DFT results

Formula  Symmetry  Case  lab value  Method  Remark  Computed band-gap energy [eV]
C6H4N8O3  C2/c  -  -  r²SCAN+rVV10  -  2.59
ReTe2  P63/mmc  -  -  vdW-DF-cx  -  0.00
KGdCuO₃ (potassium gadolinium copper oxide)  C2/m  -  -  HSE06  -  3.53
PbCaF4  I41/amd  -  -  HSE06  -  6.11
MgZnO₂ (magnesium zinc oxide)  P4/nmm  -  Mg0.5Zn0.5O (alloy): band gap = 4.5 eV (film, metastable solid solution)  revPBE0  -  4.59
LuGaO3  R-3c  -  -  HSE06  -  5.60
TaLiSiO₅  C2/c  -  -  HSE06  -  5.45
Y-Pd-Al-Sn compound Y₂Pd₄AlSn  P3̄m1  -  -  r2SCAN  -  0.00
CuMoAsS  R3m  -  -  HSE06  -  0.59
SrBi₄Cu₃O₁₂ (strontium bismuth copper oxide)  Im3̄  -  -  HSE06  -  0.00
Ru2Re(NH3)10Cl10  C2/m  -  -  HSE06  -  2.39
AgCuAl₂Se₄ (silver copper aluminum selenide)  I4̄2m  (100) face, 14.0 Å thin film  -  r²SCAN+D3(BJ)  -  0.80
CaBi₂HfO₆ (calcium bismuth hafnium oxide)  P6̄m2  -  -  mBEEF  -  1.15
GaCrNbO₆ (gallium chromium niobium oxide)  P4₂nm  -  -  r2SCAN  -  0.22
HgTe  F-43m  at 8 GPa  HgTe (F-43m) at ambient pressure: band gap = 0.0 eV (300 K)  HISS  -  0.67
GaIn₃Sb₂As₂  P3m1  -  -  PBEsol0  doubtful: the k-mesh, or the interpolation on it, may be too coarse  0.49
Li₃B₅O₁₀H₂  P4₁2₁2  -  -  r2SCAN  -  6.61
KPb₂BiCl₈ (potassium lead bismuth chloride)  P2/m  -  -  HSE06  -  3.69
Sc-Ir-Al compound Sc₆Ir₇Al₁₆  Fm3̄m  -  -  r2SCAN  -  0.00
alpha-CF₄  C2/c  at 2 gigapascals  -  LDA  -  9.43
ScInN₂ (scandium indium nitride)  R3̄m  -  -  HSE06  -  3.06
ScHS  P2₁3  -  -  r2SCAN  -  2.61
Ba₂MgF₆ (barium magnesium fluoride)  I4/mmm  +0.75% (001) biaxial strain  -  B1WC  -  8.70
Ru-Sn compound RuSn₂  I4/mcm  +2% (110) biaxial strain  -  HSE06  -  0.00
Fr-K-Ga compound FrK₂Ga₉  I4̄m2  -  -  HSE06  -  0.37
Ca₂GeS₃  P3̄m1  -  -  PBEsol  -  1.75
C₇H₇IO  Pca2₁  -  -  HSE06  -  4.39
Fe-Co-Ni compound Fe₅CoNi  Cm  -4.5% (100) biaxial strain  -  r2SCAN  -  0.00
Y₃ONS₂  C2/m  -  -  TASK  -  3.26
Na2CaCdF6  P21/c  -  -  HSE06  -  6.96
Y₄SnC₂Bi  P6̄m2  -  -  r2SCAN  -  0.00
CuZr₃N (copper zirconium nitride)  Pmmm  -  -  r²SCAN+rVV10  -  0.00